DFT results

With rSCAN, we obtain for the V-Au-Al compound V$_{2}$AuAl (No. 139) a volume of the conventional unit cell (8 atoms) of 114.7 Å³. With DFT (r2SCAN), we obtain for Rb$_{2}$LaNpO$_{6}$ (rubidium lanthanum neptunium oxide) (No. 225) a volume of the conventional unit cell of 692.4 Å³, a number of atoms in the cell of 40 and a volume per atom of 17.31 Å³.